cubic IrNaSe₂ in Fd-3m, #227 was studied in self-consistent phonons (a learned potential corrected by r2SCAN+rVV10, on DFT's structure as the potential relaxed it when warm), where its vibrational free energy F_vib at room temperature (SCPH, r²SCAN-corrected ML potential) equals -21.0 meV per atom, its mean atomic volume at room temperature by SCPH with an r²SCAN-corrected machine-learned force field equals 19.93 A^3/atom and its σ^A (300 K, SCPH, r²SCAN+rVV10-corrected ML potential) equals 0.21.
Within self-consistent phonons (a learned potential corrected by r2SCAN, on DFT's structure as the potential relaxed it when warm), rhombohedral GeSi in R-3m, #166 is found to have a vibrational free energy F_vib at room temperature (SCPH, r²SCAN-corrected ML potential) of 12.3 meV per atom, a mean atomic volume at room temperature by SCPH with an r²SCAN-corrected machine-learned force field of 21.48 A^3/atom and a vibrational anharmonicity σ at room temperature calculated by SCPH with an r2SCAN-corrected machine-learning force field of 0.15.